tetragonal ordered Ga0.75Al0.25 (space group I4/mmm) by r2SCAN → average QTAIM atomic volume of Ga 18.2 Å^3, average QTAIM atomic volume of Al 14.1 Å^3
cubic plutonium rhodium carbide (PuRh3C) (space group Pm-3m) by r2SCAN → average QTAIM atomic volume of Pu 17.9 Å^3, average QTAIM atomic volume of Rh 15.9 Å^3, average QTAIM atomic volume of C 7.9 Å^3
cubic gallium thorium selenide (GaTh4Se3) (space group Pm-3m) by r2SCAN+rVV10 → average QTAIM atomic volume of Ga 29.2 Å^3, average QTAIM atomic volume of Th 24.7 Å^3, average QTAIM atomic volume of Se 28.1 Å^3
tetragonal palladium bismuth arsenide (Pd4BiAs2) (space group P42/mnm) by r2SCAN → average QTAIM atomic volume of Pd 17.6 Å^3, average QTAIM atomic volume of Bi 22.3 Å^3, average QTAIM atomic volume of As 16.1 Å^3
orthorhombic titanium iron silicide (TiFeSi2) (space group Immm) by r2SCAN → average QTAIM atomic volume of Ti 9.8 Å^3, average QTAIM atomic volume of Fe 11.9 Å^3, average QTAIM atomic volume of Si 14.7 Å^3
tetragonal Mg-Pt-Ga compound Mg3Pt12Ga (space group P4/mmm) by r2SCAN → average QTAIM atomic volume of Mg 4.9 Å^3, average QTAIM atomic volume of Pt 18.0 Å^3, average QTAIM atomic volume of Ga 10.2 Å^3
C18H10CuN4O4 (space group P-1) by r2SCAN+rVV10 → average QTAIM atomic volume of Cu 10.2 Å^3, average QTAIM atomic volume of C 9.2 Å^3, average QTAIM atomic volume of O 16.2 Å^3, average QTAIM atomic volume of N 14.4 Å^3, average QTAIM atomic volume of H 6.0 Å^3
monoclinic silver iron bromide (Ag3FeBr6) (space group P21) by r2SCAN+U+rVV10 → average QTAIM atomic volume of Ag 20.2 Å^3, average QTAIM atomic volume of Fe 12.6 Å^3, average QTAIM atomic volume of Br 33.6 Å^3
pyrite-type RuTe2 by r2SCAN → average QTAIM atomic volume of Ru 17.7 Å^3, average QTAIM atomic volume of Te 24.5 Å^3
orthorhombic HgCuTeCl (space group Pbam) by r2SCAN+rVV10 → average QTAIM atomic volume of Cu 17.0 Å^3, average QTAIM atomic volume of Hg 26.0 Å^3, average QTAIM atomic volume of Te 33.4 Å^3, average QTAIM atomic volume of Cl 29.2 Å^3
Zn3V4(PO4)6 (space group P-1) by r2SCAN+U → average QTAIM atomic volume of Zn 9.8 Å^3, average QTAIM atomic volume of V 8.1 Å^3, average QTAIM atomic volume of P 2.7 Å^3, average QTAIM atomic volume of O 13.6 Å^3
rhombohedral cesium lead fluoride (Cs4PbF6) (space group R-3c) by r2SCAN → average QTAIM atomic volume of Cs 35.9 Å^3, average QTAIM atomic volume of Pb 20.1 Å^3, average QTAIM atomic volume of F 17.7 Å^3
tetragonal calcium rhenium oxide (Ca11Re4O24) (space group I41) by r2SCAN → average QTAIM atomic volume of Ca 11.6 Å^3, average QTAIM atomic volume of Re 8.9 Å^3, average QTAIM atomic volume of O 13.8 Å^3
tetragonal nickel antimonide (Ni2Sb) (space group P4/nmm) by r2SCAN → average QTAIM atomic volume of Ni 11.8 Å^3, average QTAIM atomic volume of Sb 19.3 Å^3
Mn3Rh (space group I4/mmm) by r2SCAN → average QTAIM atomic volume of Mn 12.3 Å^3, average QTAIM atomic volume of Rh 19.2 Å^3
monoclinic sodium lithium cobalt fluoride (Na3Li3CoF8) (space group C2/m) by r2SCAN+U → average QTAIM atomic volume of Na 7.6 Å^3, average QTAIM atomic volume of Li 3.1 Å^3, average QTAIM atomic volume of Co 8.8 Å^3, average QTAIM atomic volume of F 15.2 Å^3
Ni4RhCu7 (space group P-1) by r2SCAN → average QTAIM atomic volume of Ni 11.2 Å^3, average QTAIM atomic volume of Rh 15.0 Å^3, average QTAIM atomic volume of Cu 10.9 Å^3
RbCrSnO4 (space group Pm) by r2SCAN+U → average QTAIM atomic volume of Rb 24.7 Å^3, average QTAIM atomic volume of Cr 8.1 Å^3, average QTAIM atomic volume of Sn 10.3 Å^3, average QTAIM atomic volume of O 14.9 Å^3
HfZrTiNb (space group P4mm) by r2SCAN → average QTAIM atomic volume of Hf 23.6 Å^3, average QTAIM atomic volume of Zr 19.3 Å^3, average QTAIM atomic volume of Ti 13.8 Å^3, average QTAIM atomic volume of Nb 24.5 Å^3
orthorhombic Ca-Mg-Pd compound Ca5MgPd6 (space group Immm) by r2SCAN → average QTAIM atomic volume of Ca 13.3 Å^3, average QTAIM atomic volume of Mg 6.4 Å^3, average QTAIM atomic volume of Pd 28.9 Å^3
Al2Sn2S5 (space group Pna21) by r2SCAN → average QTAIM atomic volume of Al 5.2 Å^3, average QTAIM atomic volume of Sn 25.3 Å^3, average QTAIM atomic volume of S 31.4 Å^3
AgIn3 (space group P4/mmm) by r2SCAN → average QTAIM atomic volume of Ag 20.6 Å^3, average QTAIM atomic volume of In 24.1 Å^3
orthorhombic Ca-Y-Ag-In compound CaY2Ag3In3 (space group Amm2) by r2SCAN → average QTAIM atomic volume of Ca 14.2 Å^3, average QTAIM atomic volume of Y 17.1 Å^3, average QTAIM atomic volume of Ag 26.7 Å^3, average QTAIM atomic volume of In 27.3 Å^3
tetragonal sodium osmium chloride (NaOsCl6) (space group P42/m) by r2SCAN+rVV10 → average QTAIM atomic volume of Na 9.4 Å^3, average QTAIM atomic volume of Os 12.9 Å^3, average QTAIM atomic volume of Cl 29.2 Å^3
LaPt4In4 (space group P63/mmc) by r2SCAN → average QTAIM atomic volume of La 20.0 Å^3, average QTAIM atomic volume of Pt 23.7 Å^3, average QTAIM atomic volume of In 18.6 Å^3
tetragonal Ti-Mn-Ga compound TiMnGa2 (space group P4/mmm) by r2SCAN → average QTAIM atomic volume of Ti 11.9 Å^3, average QTAIM atomic volume of Mn 12.7 Å^3, average QTAIM atomic volume of Ga 17.3 Å^3
triclinic C18H30Cl2O2P2PtS2 (space group P-1) by r2SCAN+rVV10 → average QTAIM atomic volume of Pt 22.9 Å^3, average QTAIM atomic volume of H 6.4 Å^3, average QTAIM atomic volume of C 10.2 Å^3, average QTAIM atomic volume of P 8.8 Å^3, average QTAIM atomic volume of O 17.1 Å^3, average QTAIM atomic volume of S 23.8 Å^3
monoclinic palladium bismuth telluride (Pd8BiTe2) (space group Cm) by r2SCAN → average QTAIM atomic volume of Pd 17.1 Å^3, average QTAIM atomic volume of Bi 20.5 Å^3, average QTAIM atomic volume of Te 19.1 Å^3
orthorhombic lutetium ruthenium germanide (LuRuGe) (space group Pnma) by r2SCAN → average QTAIM atomic volume of Lu 14.4 Å^3, average QTAIM atomic volume of Ru 20.8 Å^3, average QTAIM atomic volume of Ge 18.1 Å^3
monoclinic Ca-Pt-Ag compound Ca8Pt2Ag (space group Cm) by r2SCAN → average QTAIM atomic volume of Ca 19.9 Å^3, average QTAIM atomic volume of Pt 60.3 Å^3, average QTAIM atomic volume of Ag 59.4 Å^3
Ni5Zn2Si (space group I4/mmm) by r2SCAN → average QTAIM atomic volume of Ni 11.0 Å^3, average QTAIM atomic volume of Zn 11.1 Å^3, average QTAIM atomic volume of Si 10.9 Å^3
La2Ni2Pd (space group P4/mbm) by r2SCAN → average QTAIM atomic volume of La 21.4 Å^3, average QTAIM atomic volume of Ni 17.4 Å^3, average QTAIM atomic volume of Pd 25.0 Å^3